Simulation summary

Al2SrTe4 (P4/nbm) was studied in r2SCAN+rVV10 (remark: without LO-TO splitting), where its highest-frequency Γ mode without LO–TO splitting equals 370 cm-1.